DFT results

crystal  symmetry  theory  result
LiBe2AlTe4  No. 121  r2SCAN+rVV10  Be NQCC (absolute value) 0.094 MHz; highest-frequency Be NQR line 0.047 MHz; Vzz(Al) -0.76 ×10²¹ V/m²; η of the EFG at Al 0.00; Al NQCC (absolute value) 2.71 MHz; highest-frequency Al NQR line 0.813 MHz
Zr2Zn2Ga  No. 127  r2SCAN meta-GGA  Zn NQCC (absolute value) 15.9 MHz; highest-frequency Zn NQR line 4.39 MHz; Vzz(Ga) 0.56 ×10²¹ V/m²; η of the EFG at Ga 0.00; Ga NQCC (absolute value) 2.30 MHz; highest-frequency Ga NQR line 1.15 MHz
Ca2BiMnO6  No. 36  r2SCAN+U  Bi NQCC (absolute value) 328 MHz; highest-frequency Bi NQR line 54.5 MHz; Vzz(Mn) -1.13 ×10²¹ V/m²; η of the EFG at Mn 0.19; Mn NQCC (absolute value) 9.02 MHz; highest-frequency Mn NQR line 2.68 MHz
ZrTiSe  No. 129  r2SCAN meta-GGA  Ti NQCC (absolute value) 7.17 MHz; highest-frequency Ti NQR line 1.54 MHz; Vzz(Se) 2.54 ×10²¹ V/m²; η of the EFG at Se 0.00
RbLi2Br2Cl  No. 63  r2SCAN+rVV10  Li NQCC (absolute value) 0.055 MHz; highest-frequency Li NQR line 0.029 MHz; Vzz(Br) -2.56 ×10²¹ V/m²; η of the EFG at Br 0.36; Br NQCC (absolute value) 19.1 MHz; highest-frequency Br NQR line 9.75 MHz
Ca2Au3Zn2  No. 12  r2SCAN meta-GGA  Zn NQCC (absolute value) 7.26 MHz; highest-frequency Zn NQR line 2.18 MHz
CoAlCr4S8  F-43m  r2SCAN meta-GGA  Al NQCC (absolute value) 0.810 MHz; highest-frequency Al NQR line 0.243 MHz; Vzz(Cr) -0.71 ×10²¹ V/m²; η of the EFG at Cr 0.01; Cr NQCC (absolute value) 2.59 MHz; highest-frequency Cr NQR line 1.30 MHz
Ba2BiMgSe5  Cmc21  r2SCAN+rVV10  Mg NQCC (absolute value) 8.85 MHz; highest-frequency Mg NQR line 2.66 MHz
Zr2Ni4GaSb  No. 164  r2SCAN meta-GGA  Ga NQCC (absolute value) 51.0 MHz; highest-frequency Ga NQR line 25.5 MHz; Vzz(Sb) 7.48 ×10²¹ V/m²; η of the EFG at Sb 0.00; Sb NQCC (absolute value) 98.2 MHz; highest-frequency Sb NQR line 29.5 MHz
YAgNiF6  No. 163  r2SCAN+U  Ni NQCC (absolute value) 0.823 MHz; highest-frequency Ni NQR line 0.412 MHz; Vzz(F) 5.11 ×10²¹ V/m²; η of the EFG at F 0.84
MnNbS4  C2/m  r2SCAN+rVV10  Nb NQCC (absolute value) 44.8 MHz; highest-frequency Nb NQR line 7.42 MHz
NiAs-type BaO  -  r2SCAN meta-GGA  O NQCC (absolute value) 0.066 MHz; highest-frequency O NQR line 0.020 MHz
C15H18ClNO  P-1  r2SCAN+rVV10  N NQCC (absolute value) 6.76 MHz; highest-frequency N NQR line 6.21 MHz; Vzz(Cl) 34.1 ×10²¹ V/m²; η of the EFG at Cl 0.15; Cl NQCC (absolute value) 67.3 MHz; highest-frequency Cl NQR line 33.8 MHz
Eu2GeMoO8  No. 82  r2SCAN meta-GGA  Mo NQCC (absolute value) 5.67 MHz; highest-frequency Mo NQR line 1.70 MHz
KScP2O7  No. 14  r2SCAN meta-GGA  Sc NQCC (absolute value) 8.27 MHz; highest-frequency Sc NQR line 1.72 MHz
NiTi3S6  R-3  r2SCAN meta-GGA  S NQCC (absolute value) 6.51 MHz; highest-frequency S NQR line 3.28 MHz
LiScW2O8  C2/c  r2SCAN meta-GGA  Sc NQCC (absolute value) 10.5 MHz; highest-frequency Sc NQR line 2.18 MHz; Vzz(W) 21.7 ×10²¹ V/m²; η of the EFG at W 0.54
RbBi2F8  No. 12  r2SCAN meta-GGA  Bi NQCC (absolute value) 84.2 MHz; highest-frequency Bi NQR line 13.7 MHz
Bi2Ge2S5  P-3m1  r2SCAN+rVV10  Ge NQCC (absolute value) 0.767 MHz; highest-frequency Ge NQR line 0.128 MHz
Mg6Pd10Cu  No. 162  r2SCAN meta-GGA  Cu NQCC (absolute value) 1.49 MHz; highest-frequency Cu NQR line 0.747 MHz
BaCuGa3  No. 63  r2SCAN meta-GGA  Cu NQCC (absolute value) 12.2 MHz; highest-frequency Cu NQR line 6.18 MHz
Li4ZrTiO6  No. 5  r2SCAN meta-GGA  Ti NQCC (absolute value) 2.86 MHz; highest-frequency Ti NQR line 0.607 MHz
La2Pt4Ga3Ge  No. 115  r2SCAN meta-GGA  Ge NQCC (absolute value) 23.5 MHz; highest-frequency Ge NQR line 3.92 MHz
Sr(NO3)2  No. 43  r2SCAN meta-GGA  N NQCC (absolute value) 0.298 MHz; highest-frequency N NQR line 0.252 MHz